DFT results

r2SCAN run on SnRhPt2 (No. 123) finished: root mean square Fermi speed = 0.32 ×10⁶ m/s, coupling weighted logarithmic mean phonon energy = 12 meV, coupling weighted root mean square phonon energy = 14 meV, lambda times mean square phonon energy = 76 meV², phonon energy below which half of lambda lies = 12 meV, highest phonon energy = 25 meV
r2SCAN run on PtCaF5 (No. 15) finished: net magnetic moment = 0.0 μB per atom
r2SCAN run on Ga2Cu2Ni2TiHf (No. 115) finished: states at the Fermi level per eV per atom of its element (Hf 5d) = 0.61, states at the Fermi level per eV per atom of its element (Ti 3d) = 0.76, states at the Fermi level per eV per atom of its element (Ni 3d) = 0.40, states at the Fermi level per eV per atom of its element (Cu 3d) = 0.14, states at the Fermi level per eV per atom of its element (Ga 4s) = 0.011, states at the Fermi level per eV per atom of its element (Ga 4p) = 0.20
r2SCAN run on Co2Fe3 (No. 166) finished: colour CIELAB (L*) = 76, colour CIELAB (a*) = 3, colour CIELAB (b*) = -1, colour CIELAB (C*) = 3
r2SCAN run on AgYBaS3 (No. 63) finished: distance to the next valence band = 0.03 eV
r²SCAN+rVV10 run on YLi2CsI6 (No. 1) finished: formation energy = -1.5 eV per atom
r²SCAN with HSE06 band edges run on SrS2 (No. 140), N atom occupying a S lattice site, in the growth that favours it most finished: formation energy with Fermi level at valence band top (charge +1) = 3.64 eV, formation energy with Fermi level at valence band top (charge 0) = 4.08 eV, formation energy with Fermi level at valence band top (charge -1) = 5.13 eV
r²SCAN+rVV10 run on C16H13ClN2S (No. 2) finished: shear modulus = 5.1 GPa, Young's modulus = 13.2 GPa, Poisson ratio = 0.30, density = 1.50 g/cm³, hydrostatic bulk modulus = 9.7 GPa, universal anisotropy index = 7.6
r2SCAN run on Pt3La2Si5 (No. 72) finished: field gradient Vzz (La) = -5.27 ×10²¹ V/m², field gradient's asymmetry (La) = 0.45, quadrupole coupling size (La) = 26.3 MHz, highest NQR line (La) = 5.51 MHz
PBEsol run on AlLaCaSi (No. 38) finished: mean energy of a set of vacancies = 1.89 eV
r2SCAN run on La5B3O13 (No. 176) finished: mean Bader basin volume (La) = 17.9 Å³, mean Bader basin volume (B) = 1.2 Å³, mean Bader basin volume (O) = 13.5 Å³
r2SCAN run on ZnPd2Y3 (No. 164) finished: electrons per atom (filled shells, Y 4d) = 2.1, band centre from the Fermi level (filled shells, Y 4d) = -2.12 eV, electrons per atom (filled shells, Pd 4d) = 9.3, band centre from the Fermi level (filled shells, Pd 4d) = -3.34 eV, electrons per atom (filled shells, Zn 3d) = 9.9, band centre from the Fermi level (filled shells, Zn 3d) = -7.35 eV
r²SCAN with HSE06 band edges run on B6P (No. 166), Si atom occupying a P lattice site, in the growth that favours it most (remark: further charges may be stable) finished: formation energy with Fermi level in mid gap = -0.24 eV
PBEsol run on SnY4PTe2 (No. 65), P2/m order with 62% unlike pairs finished: density of states within about 0.4 eV of the Fermi level = 0.388 states/eV per atom, energy relative to the P2/m order with 46% unlike pairs = 38.91 meV/atom
MACE-MPA-0 (machine-learned potential) run on SnTiAl4O10 (No. 38) finished: lowest optical phonon at the zone centre (negative if imaginary) = 130.3 cm⁻¹
r2SCAN run on Nb4CoS8(0001) surface (No. 194), Co-terminated, with 4 S beneath finished: work function = 4.0 eV